formula & symmetry & method & remark & result & measured \\
\hline
In$_{3}$GaN$_{4}$ & I$\bar{4}$2m & GGA-PBEsol & - & elastic constant C44 93.19 GPa; Poisson's ratio (Hill average) 0.313; Vickers hardness (empirical estimate) 9.446 GPa; longitudinal speed of sound in a polycrystal 5.812 km/s; transverse speed of sound in a polycrystal 3.034 km/s; elastic Debye temperature 415.8 K & - \\
ZrTaN$_{2}$ & P$\bar{3}$m1 & PET-OMAD-S (machine-learned potential) & - & elastic constant C44 177.9 GPa; Poisson's ratio (Hill average) 0.245; longitudinal speed of sound in a polycrystal 6.655 km/s; transverse speed of sound in a polycrystal 3.867 km/s; elastic Debye temperature 568.3 K & - \\
Ag$_{2}$AlGaSe$_{4}$ & I$\bar{4}$ & PET-MAD-S 1.6+D3(BJ) (machine-learned potential) & - & elastic constant C44 21.66 GPa; Poisson's ratio (Hill average) 0.363; longitudinal speed of sound in a polycrystal 3.837 km/s; transverse speed of sound in a polycrystal 1.780 km/s; elastic Debye temperature 206.1 K & - \\
Zn$_{6}$HfO$_{8}$ & Fm$\bar{3}$m & PBEsol+U & - & elastic constant C44 76.21 GPa; Poisson's ratio (Hill average) 0.321; longitudinal speed of sound in a polycrystal 5.663 km/s; transverse speed of sound in a polycrystal 2.909 km/s; elastic Debye temperature 440.4 K & - \\
Mg$_{4}$N$_{2}$BrI & R$\bar{3}$m & PET-MAD-S 1.6 (machine-learned potential) & - & elastic constant C44 28.93 GPa; Poisson's ratio (Hill average) 0.224; longitudinal speed of sound in a polycrystal 5.764 km/s; transverse speed of sound in a polycrystal 3.438 km/s; elastic Debye temperature 445.8 K & - \\
TiAu2Sn & P4/mmm & PET-OMAD-S (machine-learned potential) & - & elastic constant C44 47.22 GPa; Poisson's ratio (Hill average) 0.373; longitudinal speed of sound in a polycrystal 3.645 km/s; transverse speed of sound in a polycrystal 1.642 km/s; elastic Debye temperature 211.3 K & - \\
MgHg3SeTe3 & R3m & PET-MAD-S 1.6+D3(BJ) (machine-learned potential) & - & elastic constant C44 10.38 GPa; Poisson's ratio (Hill average) 0.373; longitudinal speed of sound in a polycrystal 2.914 km/s; transverse speed of sound in a polycrystal 1.313 km/s; elastic Debye temperature 137.9 K & - \\
rock-salt AgCl & Fm-3m & GGA-PBEsol & - & elastic constant C44 4.59 GPa; Poisson's ratio (Hill average) 0.435; longitudinal speed of sound in a polycrystal 3.376 km/s; transverse speed of sound in a polycrystal 1.148 km/s; elastic Debye temperature 142.7 K & C44 = 6.16 GPa (rock-salt, single crystal, 300 K), Poisson's ratio = 0.41 (cerargyrite), longitudinal speed of sound = 3.132 km/s (rock salt, 293 K, Hill average of single-crystal constants, ultrasonic pulse), transverse speed of sound = 1.206 km/s (rock salt, 300 K, Hill average of single-crystal constants, ultrasonic pulse), Debye temperature = 183 K (298 K, calorimetric, fitted to room-temperature data) \\
Mg$_{4}$ZnGa & P4/mmm & SevenNet-0 (machine-learned potential) & - & elastic constant C44 13.50 GPa; Poisson's ratio (Hill average) 0.408; longitudinal speed of sound in a polycrystal 4.085 km/s; transverse speed of sound in a polycrystal 1.607 km/s; elastic Debye temperature 199.3 K & - \\
Pt$_{4}$Cu$_{3}$Al & I4/mmm & EAM (force field) & doubtful: it relaxed to a cell whose proportions differ from the given one's by over 8% & elastic constant C44 79.98 GPa; Poisson's ratio (Hill average) 0.370; longitudinal speed of sound in a polycrystal 4.147 km/s; transverse speed of sound in a polycrystal 1.881 km/s; elastic Debye temperature 265.9 K & - \\
Sr$_{2}$RuGa & R3m & SevenNet-l3i5 (machine-learned potential) & - & elastic constant C44 4.44 GPa; Poisson's ratio (Hill average) 0.385; longitudinal speed of sound in a polycrystal 2.863 km/s; transverse speed of sound in a polycrystal 1.238 km/s; elastic Debye temperature 128.4 K & - \\
Zr$_{3}$RhCu$_{2}$Al$_{3}$ & P$\bar{6}$2m & MACE-MPA-0 (machine-learned potential) & - & elastic constant C44 73.12 GPa; Poisson's ratio (Hill average) 0.297; longitudinal speed of sound in a polycrystal 5.409 km/s; transverse speed of sound in a polycrystal 2.906 km/s; elastic Debye temperature 374.5 K & - \\